{"compound": "Nb2O7Tl2", "space_group": "Imma, #74", "method": "SCAN", "magnetization M [μB per atom]": 0.00}
{"compound": "AlSc2Zr5", "space_group": "Amm2, #38", "method": "r²SCAN", "lightness in the CIE L*a*b* color space": 80, "a* coordinate in CIELAB color space": 0.00, "CIELAB b*": 1, "C*ab": 1}
{"compound": "GeIrSe", "space_group": "P21, #4", "method": "r²SCAN+rVV10", "bulk modulus [GPa]": 153}
{"compound": "F8MoSn2", "space_group": "P-1, #2", "method": "HSE", "computed min. direct gap [eV]": 2.21}